First-principles data

Within DFT-LDA, GaIn3N2As2 [Amm2, No. 38] is found to have a unit cell volume of 312.7 Å³ and a number of atoms in the cell of 16.
Within r2SCAN meta-GGA, Cu3HfO5 [P21] is found to have a unit cell volume (72 atoms) of 776.2 Å³.
Zr6C3N2 [C2/m, No. 12] was studied in r2SCAN meta-GGA, where its unit cell volume equals 305.3 Å³ and its number of formula units Z equals 2.
TeS2 (tellurium disulfide) [Pbca, No. 61] was studied in r²SCAN+D4, where its unit cell volume (Z = 4) equals 347.9 Å³ and its volume per atom equals 28.99 Å³.
Within r2SCAN meta-GGA, EuSrH2Br2 [P4mm, No. 99] is found to have a unit cell volume (Z = 1) of 127.7 Å³.
double perovskite TiMgSm2O6 was studied in r²SCAN+U, where its unit cell volume equals 233.8 Å³, its number of formula units Z equals 2 and its volume per atom equals 11.69 Å³.
Within r²SCAN+D3(BJ), ordered Cd0.5Hg0.5O [Pmmn, No. 59] is found to have a unit cell volume (8 atoms) of 108.3 Å³.
Within PET-OMAD-S (machine-learned potential), LiAgIn2Te4 [I-4] is found to have a unit cell volume (Z = 2) of 523.0 Å³.
Within r2SCAN meta-GGA, CuTaS2 [R3m] is found to have a unit cell volume (hexagonal axes) of 195.2 Å³, a number of atoms in the cell of 12 and a volume per atom of 16.27 Å³.
Sr5LaTe6 [C2/m] was studied in r²SCAN+rVV10, where its unit cell volume (24 atoms) equals 868.1 Å³.
Within SCAN, IrSbTe [P213, No. 198] is found to have a unit cell volume of 261.6 Å³ and a number of atoms in the cell of 12.
RuFePd2Sr2Ge4 [C222, No. 21] was studied in DFT (PBEsol), where its unit cell volume equals 370.1 Å³, its number of formula units Z equals 2 and its volume per atom equals 18.50 Å³.
BeLi2Ge [P63/mmc, No. 194] was studied in r2SCAN meta-GGA, where its unit cell volume equals 113.8 Å³ and its number of formula units Z equals 2.
Within SevenNet-l3i5 (machine-learned potential), Ti2BaSrO6 [Fm-3m, No. 225] is found to have a unit cell volume of 508.6 Å³ and a number of formula units Z of 4.
In2GeTe3 [Immm, No. 71] was studied in r2SCAN meta-GGA, where its unit cell volume equals 348.1 Å³ and its number of formula units Z equals 2.
Within r2SCAN meta-GGA, TaRhGe [F-43m] is found to have a unit cell volume (12 atoms) of 209.5 Å³.
PdRb2H2 [I4/mmm, No. 139] was studied in N12, where its unit cell volume (Z = 2) equals 238.2 Å³.
Hf2Si3As [Cmcm] was studied in r2SCAN meta-GGA, where its unit cell volume equals 406.8 Å³, its number of formula units Z equals 4 and its volume per atom equals 16.95 Å³.
Within r2SCAN meta-GGA, Sn2W3 [P4/mmm, No. 123] is found to have a unit cell volume (Z = 1) of 97.75 Å³ and a volume per atom of 19.55 Å³.
Within r2SCAN meta-GGA, Sn7Au2Ca [I4/mmm, No. 139] is found to have a unit cell volume of 524.8 Å³, a number of formula units Z of 2 and a volume per atom of 26.24 Å³.
Ni4Pd3Co2 [C2/m, No. 12] was studied in DFT (PBEsol), where its unit cell volume equals 214.7 Å³ and its number of formula units Z equals 2.
Within SevenNet-0 (machine-learned potential), CuScF4 [R-3m, No. 166] is found to have a unit cell volume (hexagonal axes, 18 atoms) of 225.8 Å³ and a volume per atom of 12.55 Å³.
CoCu3 [Pmm2] was studied in PET-OMat-S (machine-learned potential), where its unit cell volume equals 46.31 Å³ and its number of atoms in the cell equals 4.
Within DFT (PBE), Cu2CdMgO4 [Pm, No. 6] (remark: doubtful: the cell isn't fully relaxed) is found to have a unit cell volume (8 atoms) of 105.0 Å³.
Within r2SCAN meta-GGA, AlSc2Cu3O6 [C2/m, No. 12] is found to have a unit cell volume of 283.4 Å³ and a number of formula units Z of 2.
Within SevenNet-l3i5+D3(BJ) (machine-learned potential), Al2GaN3 [Immm, No. 71] is found to have a unit cell volume of 103.5 Å³, a number of formula units Z of 2 and a volume per atom of 8.626 Å³.
AgNiY2 [Amm2, No. 38] was studied in r2SCAN meta-GGA, where its unit cell volume (8 atoms) equals 179.0 Å³.
Within r²SCAN+rVV10, ordered Hg0.75Zn0.25Te [I-42m, No. 121] is found to have a unit cell volume of 527.5 Å³, a number of atoms in the cell of 16 and a volume per atom of 32.97 Å³.
Ag8Mn7PoF48 [P1] was studied in r2SCAN meta-GGA, where its unit cell volume equals 837.8 Å³ and its number of formula units Z equals 1.
Within DFT (PBEsol), Fe6AlSi5 [Immm] is found to have a unit cell volume (Z = 2) of 250.9 Å³ and a volume per atom of 10.45 Å³.
Ba4Zn2AsPBi2 [Cm, No. 8] was studied in DFT (PBEsol), where its unit cell volume equals 651.6 Å³, its number of atoms in the cell equals 20 and its volume per atom equals 32.58 Å³.
AuRuY [Imma, No. 74] was studied in r2SCAN meta-GGA, where its unit cell volume (12 atoms) equals 229.1 Å³.